YScPd2Al4 (Amm2)
functional: r2SCAN
CIELAB lightness: 79
a*: -1
CIELAB yellow-blue coordinate b*: 4
CIE 1976 a,b chroma: 5

Ba3Mg7Zn2 (R-3m)
functional: r2SCAN
CIELAB lightness: 83
a*: 0.00
CIELAB yellow-blue coordinate b*: 1
CIE 1976 a,b chroma: 1

Sr3Pt2Ga9 (Immm)
functional: r2SCAN
CIELAB lightness: 80
a*: 2
CIELAB yellow-blue coordinate b*: 2
CIE 1976 a,b chroma: 3

TiNb2Ge (Cmcm)
functional: r2SCAN
CIELAB lightness: 79
a*: 1
CIELAB yellow-blue coordinate b*: 5
CIE 1976 a,b chroma: 5

ordered Sc1.5In0.5N (P63/mmc)
functional: r2SCAN
CIELAB lightness: 75
a*: -1
CIELAB yellow-blue coordinate b*: 19
CIE 1976 a,b chroma: 19

Rb3Hg4F12 (Im-3)
functional: r2SCAN
CIELAB lightness: 20
a*: -4
CIELAB yellow-blue coordinate b*: -7
CIE 1976 a,b chroma: 8

In2BiAs (I-42d)
functional: r²SCAN+rVV10
CIELAB lightness: 69
a*: 3
CIELAB yellow-blue coordinate b*: 3
CIE 1976 a,b chroma: 4

Ca2Ni3CuAs4 (P-4m2)
functional: r2SCAN
CIELAB lightness: 69
a*: 17
CIELAB yellow-blue coordinate b*: 14
CIE 1976 a,b chroma: 21